DFT results

[DFT-r2SCAN] monoclinic Ca1 Ge1 O5 Si1 [C2/c, no. 15]: vibrational free energy (50 K) = 85 meV/atom, vibrational free energy (100 K) = 84 meV/atom, vibrational free energy (200 K) = 78 meV/atom, vibrational free energy (298 K) = 66 meV/atom, vibrational free energy (600 K) = -4 meV/atom, vibrational free energy (1000 K) = -149 meV/atom
[r²SCAN+rVV10] CoC34O4 [R-3m]: electrons per atom (filled shells, Co 3d) = 7.7, band centre from the valence band top (filled shells, Co 3d) = -2.80 eV, electrons per atom (filled shells, C 2p) = 2.5, band centre from the valence band top (filled shells, C 2p) = -5.41 eV, electrons per atom (filled shells, O 2p) = 4.4, band centre from the valence band top (filled shells, O 2p) = -6.91 eV
[r²SCAN+rVV10 shifted to the HSE06 gap] monoclinic Ac4 N2 S1 Te2 [C2/m, no. 12]: refractive index at long wavelengths = 2.62, electronic permittivity = 6.85, refractive index at 589 nm = 2.96, birefringence at long wavelengths = 0.068, birefringence at 589 nm = 0.238, onset of direct absorption at 1 per μm = 2.02 eV
[r²SCAN+U] monoclinic Co1 Fe3 Li4 O16 P4 [Pm, no. 6]: electron mass (along b) = 15 m_e
[DFT-r2SCAN] rhombohedral Li1 S2 Sc1(0001) surface [R-3m, no. 166]: surface energy = 0.46 J/m2
[DFT-r2SCAN] monoclinic Au6 In1 Y2 [C2/m, no. 12]: reflectance (450 nm) = 49 %, reflectance (550 nm) = 57 %, reflectance (633 nm) = 61 %, reflectance (650 nm) = 61 %
[r²SCAN+rVV10 with HSE06 band edges] orthorhombic Sb2S3, F substitutional on S, Wyckoff position 4c at (0.38, 0.25, 0.56) (remark: further charges may be stable): zero phonon line (hole capture at charge -1) = 1.26 eV, relaxation energy (hole capture at charge -1) = 0.73 eV, mean phonon energy (hole capture at charge -1) = 14 meV, lower bound on the Huang Rhys factor (hole capture at charge -1) = 53.9, classical barrier to nonradiative capture (hole capture at charge -1) = 0.09 eV, emission peak if radiative (hole capture at charge -1) = 0.53 eV
[DFT-r2SCAN] orthorhombic Hf2 Ir1 Rh1 [Cmcm, no. 63]: absorption of a small sphere in water (400 to 700 nm) = 14 μm²/μm³, absorption of a small sphere in water (700 to 1350 nm) = 4.5 μm²/μm³
[r²SCAN+rVV10] bismuth(01-12)/zinc fluoride (100) interface: shortest distance across = 2.99 Å, interface dipole = -0.68 eV
[DFT-r2SCAN] orthorhombic Ag8 Ca3 Ga3 [Immm, no. 71]: states at the Fermi level per eV per atom of its element (Ca 3d) = 0.48, states at the Fermi level per eV per atom of its element (Ag 4d) = 0.052, states at the Fermi level per eV per atom of its element (Ga 4s) = 0.088, states at the Fermi level per eV per atom of its element (Ga 4p) = 0.68
[rVV10] tetragonal Cl1 Fe1 Mo1 Se4 [P4/nmm, no. 129]: lowest optical phonon at the zone centre (negative if imaginary) = -45.45 cm⁻¹
[HSE12] tetragonal Nb1 Si2 V2 [P4/mbm, no. 127]: volume = 13.7 Å³/atom